Computed values

[rev-vdW-DF2] Mg4Pt2PdAg [R-3m]: volume of the unit cell (hexagonal axes, 24 atoms) = 394.5 Å³
[GGA-PBE] PbSe [Cmcm, no. 63]: volume of the unit cell = 241.5 Å³, number of formula units Z = 4
[r²SCAN] WNi4 [Immm, no. 71]: volume of the unit cell (Z = 2) = 115.6 Å³
[r²SCAN] IrGe4 [P3121, no. 152]: volume of the unit cell = 262.7 Å³, number of atoms in the cell = 15, volume per atom = 17.51 Å³
[r²SCAN] Be3MgTe4 [P-43m, no. 215]: volume of the unit cell (Z = 1) = 202.7 Å³
[EAM (force field)] Co7Pt [Fm-3m, no. 225]: volume of the unit cell (32 atoms) = 366.8 Å³
[vdW-DF3-opt2] Ba2Ta15O32 [R-3, no. 148]: volume of the unit cell (hexagonal axes) = 1877 Å³, number of formula units Z = 3
[PET-OMat-S (machine-learned potential)] Hf2ZrInC [P4/mmm, no. 123]: volume of the unit cell (Z = 1) = 93.42 Å³, volume per atom = 18.68 Å³
[r²SCAN+D3(BJ)] Ti8Rh [I4/mmm, no. 139]: volume of the unit cell (Z = 2) = 289.2 Å³
[TM] MgZrAuAg [F-43m, no. 216]: volume of the unit cell (16 atoms) = 295.4 Å³
[GGA-PBEsol] Zr3TiVN5 [Imm2] (remark: not the ground state): volume of the unit cell (20 atoms) = 215.5 Å³, volume per atom = 10.78 Å³
[vdW-DF-C09] BaPtGa [P4/nmm, no. 129]: volume of the unit cell (Z = 2) = 158.8 Å³